Calculated properties

[DFT (r2SCAN)] CaRhGeH [P-6m2]: cell volume V (4 atoms) = 60.64 Å³, volume per atom = 15.16 Å³
[DFT (PBEsol)] Ge2BiSbTe5 [Cm]: unit-cell volume = 548.5 Å³, number of atoms in the cell = 18
[MACE-MPA-0 (machine-learned potential)] NbNiSi [P4/nmm]: cell volume V (Z = 2) = 82.50 Å³, volume per atom = 13.75 Å³
[PBE+D3(BJ)] W3VS8 [P-6m2]: unit cell volume = 205.9 Å³, number of formula units Z = 1
[DFT (PBEsol)] CsCl-type CsBr [Pm-3m]: cell volume V (Z = 1) = 76.58 Å³
[hybrid DFT (HSE06)] Nb2O5 [P2]: unit cell volume (Z = 4) = 344.4 Å³, volume per atom = 12.30 Å³
[DFT (PBEsol)] InI [Cmcm]: conventional cell volume = 276.8 Å³, number of atoms in the cell = 8, volume per atom = 34.60 Å³
[PET-MAD-S 1.6+D3(BJ) (machine-learned potential)] NaLi2AgI4 [Ama2]: cell volume V (32 atoms) = 1109 Å³, volume per atom = 34.65 Å³